With r2SCAN+rVV10, we obtain for CsTl₂AcBr₆ [R3, No. 146] an ab-plane hole mass of 1.3 mₑ and a hole effective mass along [001] of 1.9 mₑ.

With r²SCAN, we obtain for Rb₂In₂SiGe₃O₁₂ [P1, No. 1] (lattice fixed to that of K₂In₂SiGe₃O₁₂) a lowest ω_opt(Γ) (< 0 if imaginary) of 60.13 cm^-1, a relative permittivity εr (electronic contribution, averaged over directions) of 3.239 and a long-wavelength index of refraction (isotropic average) of 1.800.

With r²SCAN, we obtain for Cs₂HfGe₃O₉ [P6₃/m, No. 176] a ΔE_hull of 0.0 meV/atom, a crystal binding energy relative to isolated atoms of 5.34 eV per atom, a ρ of 5.35 g/cm³ and a formation enthalpy with spin-orbit coupling of -2.342 eV per atom.

With r2SCAN+DMFT at 600 K with a fixed double counting, paramagnetic, we obtain for Mn₅FeCo₆ [Cmmm, No. 65] a gap in the paramagnetic DMFT spectral function of 0.0 eV, a largest instantaneous local magnetic moment along one axis from DMFT of 3.40 μB and a largest PM-state long-lived site magnetic moment along one axis calculated with DMFT of 3.14 μB.

With r2SCAN+rVV10, we obtain for a P6₃/mmc PtSb (101̄0)/Im3̄m Fe (110) junction a work of separation of 2.65 J m⁻², a minimum interfacial distance of 2.51 Å and a contact potential difference of -0.332 eV.

Calculations on La₆Mg₅Ga [Cmmm, No. 65] with r²SCAN yield a mean La Bader volume of 31.2 Å^3, a mean Mg Bader volume of 28.9 Å^3 and a mean Ga Bader volume of 35.1 Å^3.

With r²SCAN, we obtain for Rh₇Ge [Fm3̄m, No. 225] a first-neighbor distance r(Rh–Ge) of 2.69 Å and a distance between nearest rhodium atoms of 2.69 Å.

With r²SCAN, we obtain for AuMnO₂ [C2/m, No. 12] (remark: not the ground state) an Au-site bond length averaged over the 2 nearest neighbours of 2.057 Å.

Calculations on perovskite InCrO₃ with r2SCAN+U yield a specific isochoric heat capacity cv at T = 298 K of 0.438 J/g·K.

With r2SCAN+rVV10, we obtain for C₁₀H₁₃ClN₂O₄ [P2₁, No. 4] a C 2p PDOS per atom integrated over occupied states of 2.7, a centre of gravity of the occupied C 2p states with respect to the top of the valence band of -4.61 eV, a H 1s PDOS per atom integrated over occupied states of 0.6, a centre of gravity of the occupied H 1s states with respect to the top of the valence band of -5.40 eV, an O 2p PDOS per atom integrated over occupied states of 4.4 and a centre of gravity of the occupied O 2p states with respect to the top of the valence band of -3.35 eV.

With HSE06+D3, we obtain for PbF4 [C2/c] a computed min. direct gap of 2.786 eV and a hole effective mass mh* harmonically averaged over directions of 1.780 mₑ.

Calculations on Ti₄SnTe₈ [R3̄m, No. 166] with r2SCAN+rVV10 yield a Ti 3d PDOS per atom integrated over occupied states of 2.8, a normalized first moment of the occupied Ti 3d projected density of states about EF of -2.27 eV, a Sn 5s PDOS per atom integrated over occupied states of 1.8, a normalized first moment of the occupied Sn 5s projected density of states about EF of -6.76 eV, a Sn 5p PDOS per atom integrated over occupied states of 1.9 and a Te 5s PDOS per atom integrated over occupied states of 1.8.

Calculations on Au₅GeBi [P4/mmm, No. 123] with r²SCAN yield a reflectivity at 450 nm of 62 %, a reflectivity at 550 nm of 65 %, a reflectivity at 633 nm of 65 % and a reflectivity at 650 nm of 66 %.

Calculations on C₁₆H₁₁N₃O₂ [P1̄, No. 2] with r2SCAN+rVV10 yield a conduction-band effective mass of 14.00 mₑ.

With r2SCAN+rVV10 shifted to the HSE06 gap, we obtain for Cs₃Cu₂Br₅ [Pnma, No. 62] a na(589 nm) of 1.78, a refractive index at 589 nm for light polarized along b of 1.81 and an index of refraction along c at a wavelength of 589 nm of 1.81.

With r²SCAN, we obtain for Sc₄Pt₅Cu [P4/mmm, No. 123] an elastic shear modulus of 55.9 GPa, a Young's modulus of 150 GPa, a negative ratio of transverse to axial strain of 0.34, a ρ of 12.1 g/cm³, a bulk modulus (K) of 160 GPa and a universal anisotropy index A^U of 0.82.